Computed values

PBEsol predicts that Zr7TiNi8CAs7 (Pm, No. 6) has a volume of the unit cell (24 atoms) of 344.9 Å³.
PET-MAD-S 1.6 (machine-learned potential) gives K2SnBr3I3 (Fmm2, No. 42) a unit cell volume of 1366 Å³, a number of formula units Z of 4 and a volume per atom of 37.95 Å³.
PBE gives GeSnO4 (P63, No. 173) a unit cell volume of 254.2 Å³ and a number of formula units Z of 2.
PBEsol predicts that MgPd5In3Si (R3m) has a unit cell volume (hexagonal axes) of 485.1 Å³, a number of formula units Z of 3 and a volume per atom of 16.17 Å³.
r²SCAN gives ScTiO (Imma) a unit cell volume (12 atoms) of 167.4 Å³.
r2SCAN+rVV10 gives CsKCaI4 (I4mm, No. 107) a conventional cell volume of 671.3 Å³ and a number of atoms in the cell of 14.
SevenNet-0 (machine-learned potential) gives Ta2NbPt (Fm-3m) a unit-cell volume (Z = 4) of 277.2 Å³.
HSE06 predicts that ordered Cd0.6Hg0.4S0.8Te0.2 (Imm2, No. 44) has a unit cell volume (20 atoms) of 548.5 Å³.